Simulation summary

formula, space group, system, theory, remark, median of the optical transition energies [eV]
SnCu2MgS4, P-42m, -, HSE, -, 5.892
NaCuIn2Se4, Fmm2, -, GGA-PBEsol, -, 3.028
hexagonal SrNiO3, P63/mmc, at 9 GPa, G0W0+BSE, doubtful: the differences between the cells may be largely numerical noise or rounding, 6.411
Ga4ZnMgO8, Amm2, -, r²SCAN, -, 10.30
carbon dioxide (CO2), Cmce, -, MS-B86bl, -, 9.756
InKO2, P6_3/mmc, -, r²SCAN, -, 8.889
HfBaAs2O8, P-3m1, lattice fixed to that of BaHfP2O8, r²SCAN, -, 10.76
Si3GeC6, Cm, -, mTASK, -, 8.265
ZrAg3NaSe2S2, Cmm2, -, TASK, -, 6.325
aluminium antimonide (AlSb), P4_2/mnm, -, GGA-PBEsol, -, 3.462